DFT results

1. Na2SnSe3 (P21/c): HSE06+D3 magnetization M 0.00 μB per atom
2. As₄Cu₄P₆Sn (R3m, No. 160): r2SCAN meta-GGA magnetization M 0.00 μB per atom
3. Co₄Rh (I4/m, No. 87): r2SCAN meta-GGA magnetization M 1.72 μB per atom
4. GeNbO₄ (P1, No. 1): r2SCAN meta-GGA magnetization M 0.00 μB per atom